DFT results

AuW3 [No. 223], [111] axis strained uniaxially by -1.6%
functional: HISS
uniaxial stress, positive in tension: 0.818 GPa